Simulation summary

Task: estimate the r2SCAN meta-GGA result for Hf<sub>4</sub>NbGa<sub>3</sub> (space group I4/mcm, #140).
Answer: average atomic basin volume of hafnium from Bader analysis 16.7 Å3, average atomic basin volume of niobium from Bader analysis 18.1 Å3 and average atomic basin volume of gallium from Bader analysis 21.5 Å3

Task: estimate the r2SCAN with HSE06 band edges result for CdPb on amorphous HfO2 (remark: a learned potential made the glass; doubtful).
Answer: Schottky barrier Φ<sub>p</sub> 3.93 eV

Q: What does r2SCAN meta-GGA give for Pd<sub>14</sub>PtBi (space group Amm2, #38)?
A: The bulk resistivity times mean free path along the axis where the product is largest is 18.1 ×10⁻¹⁶ Ω m² and the transport spin polarization P<sub>t</sub> is 10 %.

Task: estimate the r2SCAN shifted to the HSE06 gap result for KUO<sub>3</sub>I (space group P2<sub>1</sub>/m, #11).
Answer: refractive index at 589 nm in a direction 18° from the a axis 1.95, n (λ = 589 nm, E at 28° to c) 2.24 and RI at 589 nm (along b) 2.31

Q: What does r2SCAN+rVV10 give for AgMgIn<sub>4</sub>Se<sub>8</sub> (space group R3m, #160)?
A: The minimum silver–selenium bond distance d<sub>min</sub> is 2.55 Å, the minimum indium–selenium bond distance d<sub>min</sub> is 2.61 Å and the minimum magnesium–selenium bond distance d<sub>min</sub> is 2.67 Å.

Task: estimate the r2SCAN and HSE06 result for GdBiO4 (space group P21/c).
Answer: highest polar longitudinal optical phonon frequency 668 cm⁻¹

Q: What does r2SCAN+rVV10 give for SrPbTe<sub>2</sub> (space group R-3m, #166)?
A: The bulk modulus K is 40 GPa.

Q: What does r2SCAN + spin-orbit coupling give for conduction electrons in Cu<sub>2</sub>CdGeSe<sub>2</sub>S<sub>2</sub> (space group C2, #5) (remark: The undoped crystal's own electrons and holes change the coefficient by 10 μV/K or more up to 10¹⁸ per cm³ at 600 K and up to 10¹⁹ at 900 K, and the second set's often at heavier doping and lower temperature too. Those values hang on the gap, and on giving electrons and holes the same relaxation time. r2SCAN usually makes a gap too narrow. HSE06 gives these bands a gap of 1.18 eV)?
A: The Seebeck coefficient at 300 K and a carrier concentration of 1e+18 cm⁻³ is -200 uV/K, the Seebeck coefficient at 300 K and a carrier concentration of 1e+19 cm⁻³ is -70 uV/K and the Seebeck coefficient at 300 K and a carrier concentration of 1e+20 cm⁻³ is -30 uV/K.

Q: What does r2SCAN meta-GGA give for AgMg<sub>3</sub>(CO<sub>3</sub>)<sub>4</sub> (space group C2, #5)?
A: The bulk modulus K is 104 GPa.

Q: What does DFT (PBEsol) give for ZrTaFe<sub>2</sub> (space group P4/mmm, #123) (remark: without LO-TO splitting)?
A: The ω<sub>max</sub>(Γ) is 234 cm⁻¹.

Q: What does HSE06+D3 give for In<sub>2</sub>GaTeSe<sub>2</sub> (space group Cm, #8) (uniaxial strain ∥ [100]: -1%)?
A: The d<sub>max</sub> from Te to its first coordination shell is 2.801 Å.

Task: estimate the r2SCAN meta-GGA result for the (110) surface of MgCdSi2As4 (space group I-4) (ending in As over CdSi and, on the other side, ending in As over MgSi).
Answer: γ<sub>avg</sub> 0.68 J m-2, depth of empty surface states below the conduction band minimum 0.60 eV and average of the principal surface stresses (mean of both faces, tension positive) 0.8 N/m

Q: What does SOGGA give for PdNiInSn (space group P4mm, #99)?
A: The electronic density of states near the Fermi level (within about 0.2 eV) is 0.373 states/eV per atom and the average v<sub>F</sub> is 6.575 10⁵ m/s.

Task: estimate the rev-vdW-DF2 result for Pb<sub>5</sub>SSe<sub>2</sub>Te<sub>2</sub> (space group I4mm, #107).
Answer: direction-averaged hole mass m<sub>h</sub> (harmonic mean) 0.165 m₀

Task: estimate the HSE06 + spin-orbit coupling result for Sr2MgBi2 (space group Cmc21).
Answer: σ<sub>a</sub>/τ (undoped, 300 K) 7e-05 ×10¹⁸ per Ω m s, σ<sub>a</sub>/τ (undoped, 600 K) 0.026 ×10¹⁸ per Ω m s, σ<sub>a</sub>/τ (undoped, 900 K) 0.28 ×10¹⁸ per Ω m s, intrinsic electrical conductivity in the b direction divided by the relaxation time at 600 K 0.018 ×10¹⁸ per Ω m s and intrinsic electrical conductivity in the b direction divided by the relaxation time at 900 K 0.14 ×10¹⁸ per Ω m s

Q: What does r2SCAN meta-GGA give for Sc<sub>2</sub>MgPt<sub>4</sub>Al (space group P4/mmm, #123)?
A: The rigidity modulus is 47.1 GPa, the Young modulus is 129 GPa, the ν is 0.36, the calculated density is 11.8 g/cm³, the incompressibility K is 158 GPa and the universal anisotropy is 2.9.